DFT results

We ran DFT (r2SCAN) on Sc₃Mg₄Ag (P4/mmm) and found that its unit cell volume is 175.5 Å³, its number of atoms in the cell is 8 and its volume per atom is 21.94 Å³. When Mo₂Si (I4/mmm) is calculated with DFT (r2SCAN), the unit cell volume (6 atoms) is 86.49 Å³. We ran DFT-PBEsol on thallium lead iodide (Cmcm) and found that its unit cell volume is 792.8 Å³ and its number of atoms in the cell is 20. When ZrTiVO₆ (Pca2₁) is calculated with r2SCAN+U, the unit cell volume is 373.7 Å³, the number of atoms in the cell is 36 and the volume per atom is 10.38 Å³. When Ru₄FeAl₃ (P4/mmm) is calculated with DFT (r2SCAN), the unit cell volume (Z = 1) is 105.1 Å³. When MgZn₃Se₂Te₂ (Pm) is calculated with BEEF-vdW, the unit cell volume is 223.8 Å³, the number of formula units Z is 1 and the volume per atom is 27.98 Å³. We ran DFT (r2SCAN) on SrPt6P2 (Pa-3) and found that its unit cell volume (Z = 4) is 617.8 Å³ and its volume per atom is 17.16 Å³. We ran MACE-MPA-0 (machine-learned potential) on HfSiN₂O (Cm) and found that its unit cell volume is 286.2 Å³, its number of formula units Z is 4 and its volume per atom is 14.31 Å³.